Computed values

[HSE06 hybrid DFT] Cu2MgO4 (I41/a, tetragonal), interstitial Cu (remark: further charges may be stable): transition level above valence band (+2/+1) = 1.40 eV, transition level below conduction band (+2/+1) = 0.72 eV
[r2SCAN meta-GGA] a-Mo44W6B40N10 (remark: a learned potential made the glass): density = 8.86 g/cm³
[r2SCAN meta-GGA] Sr2IrZn3Ge4 (P-4m2, tetragonal): mean Bader charge (Sr) = 1.38 e, mean Bader charge (Ir) = -1.06 e, mean Bader charge (Zn) = 0.05 e, mean Bader charge (Ge) = -0.46 e
[r2SCAN+rVV10] La4O4Se3(100) (Amm2) covered by Th2N2Te(101) (I4/mmm): work of separation = 1.06 J/m², shortest distance across = 2.40 Å, interface dipole = -0.69 eV